Laboratory data

Q: What unit cell volume has been measured for PrBi (B1 (rock salt), Fm-3m, 8 atoms per cell)?
A: 270.8 Å³.